Compound	Space group	System	Theory	Remark	Result
TaBrCl4	P-1	-	r²SCAN+rVV10 shifted to the HSE06 gap	-	photon energy at which the direct absorption coefficient reaches 1 μm⁻¹ 3.65 eV; theoretical absorption edge offset above E_g 0.08 eV; photon energy at which the direct absorption coefficient reaches 10 μm⁻¹ 3.96 eV; direct contribution to the absorption coefficient at 589 nm 0.00 per μm; maximum theoretical PV efficiency for a 0.5-micrometer-thick absorber (direct absorption only) 0.7 %
V2W3Mo3	Immm	-	r2SCAN	-	mean atomic volume 15.1 Å³ per atom
BiMnO3	C2/c	-	r²SCAN+U	-	elastic modulus c44 41.8 GPa; elastic modulus c55 63.4 GPa; elastic modulus c66 66.8 GPa; elastic modulus c15 26.1 GPa; elastic modulus c25 14.0 GPa; elastic modulus c35 -5.7 GPa
TaRhAgCu	F-43m	-	AM05	-	formation energy 0.10 eV per atom
(010) Y3CuAl3 surface	C2/m	top layer Y3CuAl3, then Y3CuAl3	r2SCAN	-	surface energy γ 1.39 J/m²
NaCaMgCrSi4O12	C2	-	r²SCAN+U	-	magnetic moment at the Cr site 2.45 Bohr magnetons
BaPb3O4	I4mm	uniaxial [100] strain of +1.5%	PBEsol	without LO-TO splitting	maximum zone-center phonon frequency (no LO-TO splitting) 440 cm^-1
Nb2MoB6	P6/mmm	-	r2SCAN	-	elastic modulus c11 615 GPa; elastic modulus c12 112 GPa; elastic modulus c13 212 GPa; elastic modulus c44 206 GPa
Mg3Ni2Cu	Cmmm	-	r2SCAN	-	theoretical band-gap energy 0.00 eV
HfTaC2	P4/mmm	-	r2SCAN	-	elastic modulus c11 571 GPa; elastic modulus c12 176 GPa; elastic modulus c13 123 GPa; elastic modulus c33 649 GPa; elastic modulus c44 203 GPa; elastic modulus c66 253 GPa
Co2CrGa	P4/mmm	-	r2SCAN	-	ρλ product along the least favorable axis 12.8 ×10⁻¹⁶ Ω m²; charge-current spin polarization P_j 32 %
ScSbO3	R-3	-	r²SCAN+rVV10	-	bulk modulus 40 GPa